DFT results

[r2SCAN meta-GGA] Ba8SrTe3O18 (space group P21/c): unit cell volume (Z = 2) = 980.4 Å³
[r2SCAN meta-GGA] Hf8MnPd3 (space group P4/mmm): unit cell volume = 233.3 Å³, number of formula units Z = 1
[r2SCAN meta-GGA] Fe2InO4 (space group P2/c, monoclinic): unit cell volume = 165.1 Å³, number of formula units Z = 2
[DFT (PBEsol)] AuSn2 (space group R-3m): unit cell volume (hexagonal axes) = 222.2 Å³, number of formula units Z = 3, volume per atom = 24.68 Å³
[r2SCAN meta-GGA] BaRu2O8 (space group C2/m): unit cell volume = 360.1 Å³, number of formula units Z = 2
[r2SCAN meta-GGA] monoclinic Rb2MoO4: unit cell volume (Z = 4) = 567.0 Å³, volume per atom = 20.25 Å³
[r2SCAN meta-GGA] CdLi5 (space group P-62m, hexagonal): unit cell volume (6 atoms) = 111.8 Å³
[PBE+D3] Al3P2Sb (space group P3m1, trigonal): unit cell volume = 139.8 Å³, number of atoms in the cell = 6
[PET-OMat-S (machine-learned potential)] HfZrCo2Zn2 (space group Amm2): unit cell volume (12 atoms) = 183.4 Å³
[PET-OMat-S (machine-learned potential)] Hg2Zn3Te2SSe2 (space group Cm): unit cell volume = 559.7 Å³, number of formula units Z = 2
[MACE-MPA-0 (machine-learned potential)] Ba2CdGeO5 (space group Pmm2, orthorhombic): unit cell volume (9 atoms) = 158.2 Å³
[DFT (PBEsol)] Ag2MgSnSTe3 (space group Cc, monoclinic): unit cell volume (Z = 4) = 956.5 Å³